We ran r2SCAN on Cu2Pb3Se3Te2 (R-3m) and found that its unit-cell volume (hexagonal axes, Z = 3) is 766.7 Å³.
When Li2Zn3Te4 (P-43m) is calculated with PBEsol, the unit-cell volume (Z = 1) is 233.9 Å³ and the volume per atom is 25.99 Å³.
We ran SevenNet-l3i5 (machine-learned potential) on BaMoWO6 (P-31m) and found that its unit-cell volume (Z = 2) is 291.7 Å³.
We ran rigid-ion Morse (force field) on MgZn3O4 (Pm) and found that its unit-cell volume is 93.89 Å³ and its number of formula units Z is 1.
We ran RPBE on copper(I) telluride (Imm2) and found that its unit-cell volume is 137.3 Å³, its number of atoms in the cell is 6 and its volume per atom is 22.89 Å³.
When K2SrSnTe4 (I-42m) is calculated with r²SCAN+rVV10, the unit-cell volume (Z = 2) is 572.5 Å³.
When Sc2RuTl (P4/mmm) is calculated with r2SCAN, the unit-cell volume is 78.68 Å³, the number of atoms in the cell is 4 and the volume per atom is 19.67 Å³.
When AuAlS2 (I-42d) is calculated with r2SCAN, the unit-cell volume (16 atoms) is 333.3 Å³ and the volume per atom is 20.83 Å³.
We ran PBEsol on Zr7Pd16Ga8Po (Fm-3m) and found that its unit-cell volume (128 atoms) is 2102 Å³ and its volume per atom is 16.42 Å³.
We ran PBEsol on La2IrGaSb (P4/mmm) and found that its unit-cell volume is 141.8 Å³, its number of atoms in the cell is 5 and its volume per atom is 28.35 Å³.
When Sn3GeO8 (R-3) is calculated with rigid-ion Morse (force field), the unit-cell volume (hexagonal axes, 36 atoms) is 379.2 Å³.
We ran r2SCAN on Fe13Si3 (Pm-3m) and found that its unit-cell volume (Z = 1) is 181.0 Å³.